Simulation summary

We ran r²SCAN on BiScO4 in I41md and found that its G is 75 GPa and its Young's modulus is 196 GPa.

When the Ti-Fe-Ir-Sn compound TiFeIrSn in F-43m is calculated with r²SCAN, the average atomic basin volume of titanium from Bader analysis is 9.7 Å3, the average atomic basin volume of iron from Bader analysis is 13.2 Å3, the average atomic basin volume of iridium from Bader analysis is 21.8 Å3 and the average atomic basin volume of tin from Bader analysis is 16.2 Å3.